Computed values

formula & space group & method & phonon contribution to the entropy (T = 50 K) [J/(mol K)] & phonon contribution to the entropy (T = 100 K) [J/(mol K)] & phonon contribution to the entropy (T = 200 K) [J/(mol K)] & phonon contribution to the entropy (T = 298 K) [J/(mol K)] & phonon contribution to the entropy (T = 600 K) [J/(mol K)] & phonon contribution to the entropy (T = 1000 K) [J/(mol K)] & measured \\
\hline
monazite-type CaSO4 & P21/c & DFT-r2SCAN & 6.6 & 27.6 & 71.4 & 106.8 & 186.6 & 255.6 & CaSO4 (β): standard entropy 25.9 cal/(mol K) (single crystal, 298 K) \\
tetragonal ScNdGe & I4/mmm & DFT-r2SCAN & 12.3 & 40.8 & 84.3 & 112.2 & 163.5 & 201.6 & - \\
rhombohedral Y2S3O12 & R-3c & DFT-r2SCAN & 48 & 124 & 248 & 347 & 571 & 765 & - \\
hexagonal ZrMn2Ba3O9 & P63/mmc & r2SCAN+U & 22 & 84 & 212 & 320 & 549 & 734 & - \\
orthorhombic AgTbBaTe3 & Cmcm & r2SCAN+rVV10 & 57.6 & 133.8 & 228.6 & 286.8 & 390.6 & 466.8 & - \\
orthorhombic CaYO4B & Pnma & DFT-r2SCAN & 5.6 & 26.6 & 77.0 & 120.4 & 218.4 & 300.3 & - \\
trigonal TiMgTeO6 & P-31c & DFT-r2SCAN & 6.3 & 28.8 & 87.3 & 144.0 & 274.5 & 382.5 & - \\
fct PtFe & - & DFT-r2SCAN & 7.6 & 25.0 & 52.8 & 71.2 & 105.2 & 130.4 & - \\
rhombohedral SnIn4CaS8 & R3m & r2SCAN+rVV10 & 73 & 183 & 365 & 490 & 725 & 902 & - \\
tetragonal NiCoNb4 & I422 & DFT-r2SCAN & 12.6 & 55.2 & 133.2 & 187.2 & 288.0 & 363.6 & - \\
SrAg2SiSeS3 & P1 & DFT-r2SCAN & 55.2 & 126.4 & 228.8 & 298.4 & 430.4 & 531.2 & - \\
trigonal Ag2CaSe2 & P-3m1 & DFT-r2SCAN & 40.5 & 97.0 & 173.0 & 220.5 & 306.5 & 370.0 & - \\
tetragonal ZrHf7O16 & I-4m2 & DFT-r2SCAN & 43 & 139 & 331 & 494 & 852 & 1142 & - \\
Ga3O3(AsO4) & R3m & DFT-r2SCAN & 12 & 50 & 131 & 202 & 361 & 492 & - \\
triclinic TbNaP2S6 & P-1 & DFT-r2SCAN & 34 & 98 & 207 & 287 & 447 & 571 & - \\
Ag6TaNbS8 & P-4m2 & r2SCAN+rVV10 & 117 & 245 & 443 & 582 & 848 & 1050 & - \\
orthorhombic SnNiLa & Pnma & DFT-r2SCAN & 18.0 & 50.7 & 96.3 & 125.1 & 176.4 & 214.5 & - \\
tetragonal Sn2O5S & P-421c & DFT-r2SCAN & 27.2 & 71.2 & 140.8 & 194.4 & 308.0 & 402.4 & - \\
Fe3Si2O8 & P21/c & r2SCAN+U & 6 & 39 & 124 & 202 & 384 & 537 & - \\
Ca2In2S5 & P-3m1 & r2SCAN+rVV10 & 30.6 & 90.0 & 198.9 & 277.2 & 426.6 & 540.0 & - \\
NbGe & P213 & DFT-r2SCAN & 4.4 & 18.6 & 44.6 & 62.6 & 96.4 & 121.6 & - \\
monoclinic KOH & P21/c & DFT-r2SCAN & 6.6 & 23.1 & 50.7 & 69.9 & 109.8 & 142.2 & KOH (P21/m): standard entropy 81.2 J/(mol K) (298 K) \\
Ag2SnSe2S & Cmc21 & r2SCAN+rVV10 & 63.0 & 124.2 & 210.0 & 265.8 & 367.8 & 443.4 & - \\
rhombohedral ZrMnF6 & R-3 & r2SCAN+U & 24.0 & 74.4 & 160.0 & 224.0 & 352.0 & 451.2 & - \\